At the r²SCAN+rVV10 level, Tl3SbO4 (P63) shows a unit cell volume (16 atoms) of 341.1 Å³.
According to DFT-PBEsol, Hf3ZrS8 (Pmmm) has a unit cell volume of 231.3 Å³, a number of formula units Z of 1 and a volume per atom of 19.28 Å³.